Simulation summary

[DFT-r2SCAN] Ba₃BN₃ in P4/mmm: volume of the conventional unit cell (Z = 1) = 147.7 Å³
[PET-OMAD-S (machine-learned potential)] LuZnAlC2 in P-4m2: cell volume V = 69.15 Å³, number of formula units Z = 1